{"formula": "monoclinic C15H18NOP", "sg": "P2_1, #4", "xc": "r²SCAN+rVV10 shifted to the HSE06 gap", "E_onset (direct absorption, α = 1/μm) [eV]": 4.13, "calculated onset–gap separation (E_onset − E_gap) [eV]": 0.07, "E_onset (direct absorption, α = 10/μm) [eV]": 4.28, "589 nm absorption coefficient due to k-conserving transitions [per μm]": 0.00, "limiting efficiency of a 0.5-micrometre-thick solar cell based on the direct absorption spectrum [%]": 0.0}